First-principles data

KNaTeO3·3H2O [P31c] by r2SCAN => nearest-neighbour H–O distance 0.98 Å, nearest-neighbour Te–O distance 1.87 Å, nearest-neighbour Na–O distance 2.37 Å, nearest-neighbour K–O distance 2.84 Å
NiPdAuIn [Pmmm, no. 47] by r2SCAN => nearest-neighbour Ni–Au distance 2.76 Å, nearest-neighbour Pd–In distance 2.76 Å
La2Co3Si5 [Ibam, no. 72] by r2SCAN => nearest-neighbour Co–Si distance 2.31 Å, nearest-neighbour La–Si distance 2.95 Å
LaAgOSe [P4/nmm, no. 129] by r2SCAN => nearest-neighbour La–O distance 2.39 Å, nearest-neighbour Ag–Se distance 2.77 Å
LaMg5Ni [Cmcm, no. 63] by r2SCAN => nearest-neighbour La–Ni distance 2.64 Å, nearest-neighbour Mg–Ni distance 2.70 Å, Mg–Mg nearest-neighbor distance 3.01 Å
C9H13F6N2O2PRu [P1, no. 1] by r2SCAN+rVV10 => nearest-neighbour N–H distance 1.02 Å, nearest-neighbour H–C distance 1.08 Å, nearest-neighbour C–O distance 1.23 Å, nearest-neighbour P–F distance 1.61 Å, nearest-neighbour Ru–O distance 2.10 Å
Cs3KPo2 [P-4m2, no. 115] by r2SCAN+rVV10 => nearest-neighbour Cs–Po distance 3.79 Å, nearest-neighbour K–Po distance 3.79 Å
MgRu2O6 [P-31m, no. 162] by r2SCAN => nearest-neighbour Ru–O distance 1.94 Å, nearest-neighbour Mg–O distance 2.13 Å
Mg [R-3m, no. 166] by r2SCAN => Mg–Mg nearest-neighbor distance 3.16 Å
ScNb2Pd9 [P4/mmm, no. 123] by r2SCAN => nearest-neighbour Nb–Pd distance 2.74 Å, Pd–Pd nearest-neighbor distance 2.77 Å, nearest-neighbour Sc–Pd distance 2.79 Å
Ca2Rh [Fm-3m, no. 225] by r2SCAN => nearest-neighbour Ca–Rh distance 2.98 Å
RbOH [Cmc21, no. 36] by r2SCAN => nearest-neighbour O–H distance 0.97 Å, nearest-neighbour Rb–O distance 2.84 Å
La4SiPS2 [P2/m, no. 10] by r2SCAN+rVV10 => nearest-neighbour La–P distance 2.99 Å, nearest-neighbour La–Si distance 2.99 Å, nearest-neighbour La–S distance 3.02 Å
Sc3ZnGa3Ge2 [P-62m, no. 189] by r2SCAN => nearest-neighbour Zn–Ga distance 2.60 Å, nearest-neighbour Ga–Ge distance 2.61 Å, nearest-neighbour Sc–Zn distance 2.72 Å
CaCoB4 [Pbam, no. 55] by r2SCAN => B–B nearest-neighbor distance 1.68 Å, nearest-neighbour Co–B distance 2.15 Å, nearest-neighbour Ca–B distance 2.57 Å
CaAlSn [P63/mmc, no. 194] by r2SCAN => nearest-neighbour Al–Sn distance 2.74 Å, nearest-neighbour Ca–Al distance 3.03 Å, nearest-neighbour Ca–Sn distance 3.30 Å
Ti4N [Pm-3m, no. 221] by r2SCAN => nearest-neighbour Ti–N distance 2.08 Å, Ti–Ti nearest-neighbor distance 2.94 Å
Ni15CuZn4 [P4/mmm, no. 123] by r2SCAN => nearest-neighbour Ni–Cu distance 2.47 Å, Ni–Ni nearest-neighbor distance 2.47 Å, nearest-neighbour Ni–Zn distance 2.49 Å
La2Pd3As [Fmmm, no. 69] by r2SCAN => nearest-neighbour Pd–As distance 2.49 Å, nearest-neighbour La–Pd distance 3.18 Å
Cs3NpSe4 [Cmmm, no. 65] by r2SCAN+rVV10 => nearest-neighbour Np–Se distance 2.63 Å, nearest-neighbour Cs–Se distance 3.44 Å
Sr5Si4 [C2/m, no. 12] by r2SCAN => Si–Si nearest-neighbor distance 2.47 Å, nearest-neighbour Sr–Si distance 3.24 Å
Fe4NiPd3 [C2/m, no. 12] by r2SCAN => Fe–Fe nearest-neighbor distance 2.51 Å, nearest-neighbour Fe–Pd distance 2.56 Å, nearest-neighbour Fe–Ni distance 2.58 Å
LaSAt [R-3m, no. 166] by r2SCAN+rVV10 => nearest-neighbour La–S distance 2.83 Å, nearest-neighbour La–At distance 3.47 Å
RbAgThSe3 [Cmcm] by r2SCAN+rVV10 => nearest-neighbour Ag–Se distance 2.62 Å, nearest-neighbour Th–Se distance 2.93 Å, nearest-neighbour Rb–Se distance 3.42 Å
Hf3FeNi12 [P4/mmm, no. 123] by r2SCAN => nearest-neighbour Fe–Ni distance 2.47 Å, Ni–Ni nearest-neighbor distance 2.47 Å, nearest-neighbour Hf–Ni distance 2.59 Å
Zr2FeP [P21/m, no. 11] by r2SCAN => nearest-neighbour Fe–P distance 2.35 Å, nearest-neighbour Zr–Fe distance 2.67 Å
MgAg6In5 [C2/m, no. 12] by r2SCAN => nearest-neighbour Mg–Ag distance 2.90 Å, nearest-neighbour Ag–In distance 2.92 Å